Calculated properties

Compound	Space group	System	Method	Result
tetragonal Ti4Li2NaO8	P-4m2, No. 115	wavelength: 555, thickness: 200	DFT (r2SCAN)	redness a* 35; yellowness b* 20; chroma C* 40; share of sunlight that a flat surface absorbs 59 %
rhombohedral Ti4AlSi2N8	R3m, No. 160	wavelength: 555, thickness: 200	DFT-PBEsol	redness a* -2; yellowness b* -10; chroma C* 10; share of sunlight that a flat surface absorbs 51 %; transmittance of daylight through a film 200 nm thick 4 %; width of the hyperbolic range of photon energy 0.54 eV